1. SnSr4Se5 [No. 79], absolute temperature 600 K: r2SCAN+rVV10 50% quantile of the κ_L-weighted phonon frequency distribution 38 cm⁻¹, 90% quantile of the κ_L-weighted phonon frequency distribution 119 cm⁻¹
2. Sn4Mg3CaBa2 [No. 115]: DFT (r2SCAN) Im ε_inter at ħω = 0.5 eV 19, Im ε_inter at ħω = 0.75 eV 9.7, Im ε_inter at ħω = 1 eV 6.8, Im ε_inter at ħω = 1.25 eV 6.0, Im ε_inter at ħω = 1.5 eV 11, Im ε_inter at ħω = 2 eV 17
3. Na2CaHfH8 [I-4]: hybrid DFT (HSE06) calculated minimum direct band gap 4.11 eV, calculated electronic band gap E_g with SOC included 3.48 eV, calculated SOC-corrected minimum direct gap 4.10 eV
4. Sr6CdZrB6O18 [No. 148]: DFT (r2SCAN) formation energy relative to the convex hull 0.0 meV per atom, cohesive energy (E_coh) 6.30 eV atom⁻¹, mass density 4.45 g/cm³
5. Mg4Ni3Rh [R-3m]: DFT (r2SCAN) Ni 3d contribution to N(E_F) in states per eV per Ni atom 0.15, Rh 4d contribution to N(E_F) in states per eV per Rh atom 0.15
6. Ti3VN4 [Cmmm]: DFT (r2SCAN) ħω_p 3.31 eV, RMS Fermi velocity 3.52 ×10⁵ m/s, bulk resistivity × electron mean free path 16.8 ×10⁻¹⁶ Ω m², lowest Drude plasma frequency 3.20 eV, ħω_p (max) 3.46 eV, resistivity × MFP along the best axis 15.2 ×10⁻¹⁶ Ω m²
7. amorphous Hf18.18N18.18O45.45Si18.18, N-site C, arithmetic mean over sites: hybrid DFT (HSE06) (remark: this method missed its lab check in oxides; a learned potential made the glass) vertical level position in the gap measured from E_V, charge change +2 to +1 2.78 eV, vertical defect level below E_c, charge state +2 to +1 1.61 eV, vertical level position in the gap measured from E_V, charge change +1 to +2 0.40 eV, vertical defect level below E_c, charge state +1 to +2 3.95 eV, vertical level position in the gap measured from E_V, charge change 0 to +1 -0.01 eV, vertical defect level below E_c, charge state 0 to +1 4.39 eV
8. Pb2BaO3 [No. 71]: Hartree-Fock+SOC lowest Γ-point phonon frequency excluding acoustic modes (imaginary reported as negative) -338.4 cm⁻¹
9. PaIn2LiSe4 [No. 10]: r2SCAN+rVV10 electron density-of-states effective mass 4.7 mₑ, conduction-band effective DOS at room temperature 2.5e+20 cm^-3, energy difference between the first and second conduction bands 0.09 eV, hole effective mass m_h* 0.75 mₑ, density of states effective mass of holes 1.3 mₑ, N_V (300 K) 3.5e+19 cm^-3
10. Ba10O26P6 [No. 2]: PBE0 calculated energy gap 5.23 eV
11. Sc5CsS8 [No. 12]: DFT (r2SCAN) Cs RMS displacement per axis at 298 K 0.168 angstrom, Sc RMS displacement per axis at 298 K 0.091 angstrom, S RMS displacement per axis at 298 K 0.090 angstrom
12. SnNa2Br5 [No. 63]: r2SCAN+rVV10 mean Bader atomic volume of sodium 9.8 Å^3, mean Bader atomic volume of tin 18.8 Å^3, mean Bader atomic volume of bromine 41.4 Å^3
13. Nb3Te [Pm-3n]: PBEsol+SOC electron-phonon coupling parameter λ_ep 0.58, relative contribution of the three lowest phonon branches to λ 14 %, critical temperature for superconductivity 2.9 K, superconducting critical temperature T_c (anisotropic calculation) 3.0 K, superconducting transition temperature from the McMillan formula 3.1 K, critical temperature T_c estimated with the Allen–Dynes equation 3.2 K [expt.: superconducting temperature 2.5 K (A15)]
14. CoZrAs [No. 216], absolute temperature 600 K: DFT (r2SCAN) heat-carrier mean free path (median) 18 nm, median v_g (heat carriers) 3.1 km s⁻¹, median lifetime of heat-carrying phonons 5.6 ps
15. Bi2Ni4ZrHf2Sb2 [No. 121]: DFT (r2SCAN) Hf RMS displacement per axis at 0 K 0.029 angstrom, Zr RMS displacement per axis at 0 K 0.034 angstrom, Ni RMS displacement per axis at 0 K 0.040 angstrom, Bi RMS displacement per axis at 0 K 0.030 angstrom, Sb RMS displacement per axis at 0 K 0.033 angstrom
16. rhombohedral LaGaO3 [R-3c]: DFT (r2SCAN) electron density-of-states effective mass 0.49 mₑ, conduction-band effective DOS at room temperature 8.7e+18 cm^-3, energy difference between the first and second conduction bands 0.40 eV, hole effective mass m_h* 1.5 mₑ, density of states effective mass of holes 7.7 mₑ, N_V (300 K) 5.4e+20 cm^-3